When GaPO4 (C2221) is calculated with DFT-PBE, the cell volume is 338.1 Å³, the number of formula units Z is 4 and the volume per atom is 14.09 Å³.